First-principles data

According to r2SCAN, ZrTaCo (space group Fddd) has a quadrupole coupling size (Ta) of 774 MHz, a highest NQR line (Ta) of 155 MHz, a field gradient Vzz (Co) of 2.09 ×10²¹ V/m², a field gradient's asymmetry (Co) of 0.04, a quadrupole coupling size (Co) of 21.2 MHz and a highest NQR line (Co) of 4.54 MHz.
According to r2SCAN, Co2NiAl3 (space group P4/mmm) has a quadrupole coupling size (Ni) of 1.57 MHz and a highest NQR line (Ni) of 0.797 MHz.
At the r2SCAN level, Ca2Rh3Ir2B4 (space group Fmmm, no. 69) shows a quadrupole coupling size (B) of 1.00 MHz and a highest NQR line (B) of 0.534 MHz.
At the r2SCAN level, HfCoAl4 (space group Pmma, no. 51) shows a quadrupole coupling size (Co) of 27.4 MHz and a highest NQR line (Co) of 5.86 MHz.
At the r2SCAN level, Sc3Ga2Al (space group Cmmm, no. 65) shows a quadrupole coupling size (Al) of 0.832 MHz and a highest NQR line (Al) of 0.242 MHz.
At the r2SCAN level, KAg2CuSe2 (space group C2/m, no. 12) shows a quadrupole coupling size (Cu) of 38.9 MHz and a highest NQR line (Cu) of 19.7 MHz.
According to r2SCAN, CoSn4Bi (space group C2/c, no. 15) has a quadrupole coupling size (Bi) of 324 MHz and a highest NQR line (Bi) of 53.4 MHz.
At the r2SCAN level, Sr6Cu2N (space group P21/c) shows a quadrupole coupling size (N) of 0.324 MHz and a highest NQR line (N) of 0.306 MHz.
According to r2SCAN+rVV10, C32H28Br2N8O2 (space group P-1, no. 2) has a quadrupole coupling size (Br) of 546 MHz and a highest NQR line (Br) of 274 MHz.
According to r2SCAN, NbMnNiPt (space group Pmmm, no. 47) has a quadrupole coupling size (Mn) of 12.3 MHz, a highest NQR line (Mn) of 3.63 MHz, a field gradient Vzz (Ni) of 1.11 ×10²¹ V/m², a field gradient's asymmetry (Ni) of 0.45, a quadrupole coupling size (Ni) of 4.34 MHz and a highest NQR line (Ni) of 2.24 MHz.
According to r2SCAN+rVV10, zinc gallium telluride (space group P-42m, no. 111) has a quadrupole coupling size (Ga) of 1.32 MHz, a highest NQR line (Ga) of 0.663 MHz, a field gradient Vzz (Te) of -31.0 ×10²¹ V/m² and a field gradient's asymmetry (Te) of 0.52.
At the r2SCAN level, TiVS2 (space group Pmma, no. 51) shows a quadrupole coupling size (V) of 1.93 MHz and a highest NQR line (V) of 0.411 MHz.
According to r2SCAN, BiZr4N2S (space group P-6m2) has a quadrupole coupling size (N) of 0.050 MHz, a highest NQR line (N) of 0.037 MHz, a field gradient Vzz (S) of 2.55 ×10²¹ V/m², a field gradient's asymmetry (S) of 0.00, a quadrupole coupling size (S) of 4.29 MHz and a highest NQR line (S) of 2.14 MHz.
At the r2SCAN level, LaCu2AlSn (space group P4/nmm, no. 129) shows a quadrupole coupling size (Al) of 4.32 MHz, a highest NQR line (Al) of 1.30 MHz, a field gradient Vzz (Sn) of 5.96 ×10²¹ V/m² and a field gradient's asymmetry (Sn) of 0.00.
At the r2SCAN+U+rVV10 level, RbKMnI4 (space group P21/m, no. 11) shows a quadrupole coupling size (K) of 1.03 MHz, a highest NQR line (K) of 0.570 MHz, a field gradient Vzz (Mn) of 0.88 ×10²¹ V/m², a field gradient's asymmetry (Mn) of 0.20, a quadrupole coupling size (Mn) of 7.03 MHz and a highest NQR line (Mn) of 2.09 MHz.
According to r2SCAN, CaRu2Zn2B (space group P4/mmm) has a quadrupole coupling size (Ru) of 149 MHz, a highest NQR line (Ru) of 42.4 MHz, a field gradient Vzz (Zn) of -0.08 ×10²¹ V/m², a field gradient's asymmetry (Zn) of 0.00, a quadrupole coupling size (Zn) of 0.242 MHz and a highest NQR line (Zn) of 0.073 MHz.
According to r2SCAN, PdPt2Ga2 (space group C2/m) has a quadrupole coupling size (Ga) of 19.0 MHz and a highest NQR line (Ga) of 10.5 MHz.
At the r2SCAN level, Sc4MgPtCu2 (space group R-3m, no. 166) shows a quadrupole coupling size (Cu) of 6.01 MHz and a highest NQR line (Cu) of 3.01 MHz.
At the r2SCAN+rVV10 level, C11H20AuClN2 (space group C2/c, no. 15) shows a quadrupole coupling size (Cl) of 29.7 MHz and a highest NQR line (Cl) of 14.9 MHz.
According to r2SCAN+rVV10, Cs2NaVS4 (space group P21/m) has a quadrupole coupling size (V) of 0.903 MHz and a highest NQR line (V) of 0.184 MHz.
According to r2SCAN, Li3LaSb2 (space group P-3m1, no. 164) has a quadrupole coupling size (Sb) of 17.1 MHz and a highest NQR line (Sb) of 5.12 MHz.
According to r2SCAN+rVV10, FrPaAs2 (space group R-3m, no. 166) has a quadrupole coupling size (As) of 34.5 MHz and a highest NQR line (As) of 17.2 MHz.
According to r2SCAN, VNi2Pd6 (space group C2/m, no. 12) has a quadrupole coupling size (Ni) of 11.8 MHz and a highest NQR line (Ni) of 5.99 MHz.
At the r2SCAN level, SrIn2Ge2 (space group P-3m1, no. 164) shows a quadrupole coupling size (In) of 76.1 MHz, a highest NQR line (In) of 12.7 MHz, a field gradient Vzz (Ge) of -1.00 ×10²¹ V/m², a field gradient's asymmetry (Ge) of 0.00, a quadrupole coupling size (Ge) of 4.75 MHz and a highest NQR line (Ge) of 0.792 MHz.